Simulation summary

We ran r2SCAN on Ca8Mg2Ni (space group C2/m) and found that its average volume per atom is 34.0 A^3/atom.